DFT results

Within r²SCAN, Mg₆NbGa₁₂ (R3̄, no. 148) is found to have an energy above hull of 138 meV/atom, a cohesive energy of 2.73 eV/atom, a states at Fermi level of 0.43 per eV per atom, an unenhanced Sommerfeld coefficient of 19.2 mJ/(mol K²) and a density of 5.28 g/cm³.